| Compound | Symmetry | Theory | Result |
|---|---|---|---|
| monoclinic Mg4Ag3Zn2 intermetallic | #12 | r²SCAN | unscreened plasma energy of free electrons 7.58 eV; least unscreened plasma energy over polarisations 7.40 eV; lowest plasmon 9.63 eV; plasmonic quality −ε1/ε2 at 633 nm 1.1; sunlight absorbed by an opaque piece 20 %; daylight through a 10 nm film 19 % |
| Cu5ZnAl | Cmcm | r²SCAN | unscreened plasma energy of free electrons 6.57 eV; least unscreened plasma energy over polarisations 6.41 eV; lowest plasmon 12.58 eV; plasmonic quality −ε1/ε2 at 633 nm 1.7; sunlight absorbed by an opaque piece 25 %; daylight through a 10 nm film 38 % |
| Ag6AuSb | P-1 | r²SCAN | unscreened plasma energy of free electrons 4.79 eV; least unscreened plasma energy over polarisations 4.53 eV; plasmonic quality −ε1/ε2 at 633 nm 0.79; sunlight absorbed by an opaque piece 32 %; daylight through a 10 nm film 24 %; width of hyperbolic range 0.00 eV |
| orthorhombic FrAuSn2 intermetallic | #63 | r²SCAN | unscreened plasma energy of free electrons 2.93 eV; least unscreened plasma energy over polarisations 0.69 eV; lowest plasmon 8.48 eV; interband onset 0.32 eV; sunlight absorbed by an opaque piece 55 %; daylight through a 10 nm film 31 % |